Calculated properties

orthorhombic NaYSiO4 (sodium yttrium orthosilicate) (space group Pnma) by r2SCAN meta-GGA (remark: with a line 95% as strong at 901 cm⁻¹) => phonon frequency ω of the strongest Raman-active mode with 700 < ω < 1400 cm⁻¹ 839 cm⁻¹